First-principles data

| Crystal | Symmetry | System | Functional | Remark | Result |
|---|---|---|---|---|---|
| Cu2B2SeS3 | C2 | S antisite on the B site (S_B), under the most favorable growth conditions for the defect | r²SCAN with HSE06 band edges | further charges may be stable | formation energy with Fermi level at valence band top (charge -1) 5.12 eV; formation energy with Fermi level at valence band top (charge -2) 6.89 eV; formation energy with Fermi level at valence band top (charge -3) 9.15 eV |
| ReSi/Ge (100) stack | - | - | r²SCAN with HSE06 band edges | - | electron barrier 0.708 eV; hole barrier -0.0556 eV |
| TiNbMnCo | P4mm | - | r²SCAN with spin–orbit coupling | - | orbital moments (spins along c, Ti) -0.002 μB; orbital moments (spins along c, Nb) -0.003 μB; orbital moments (spins along c, Mn) 0.000 μB; orbital moments (spins along c, Co) 0.046 μB; orbital moments (spins along a, Nb) -0.003 μB |
| Nd2ONCl | P3m1 | - | DFT (r2SCAN) | - | quadrupole coupling size (N) 0.363 MHz; highest NQR line (N) 0.273 MHz; field gradient Vzz (Cl) 1.82 ×10²¹ V/m²; field gradient's asymmetry (Cl) 0.00; quadrupole coupling size (Cl) 3.60 MHz; highest NQR line (Cl) 1.80 MHz |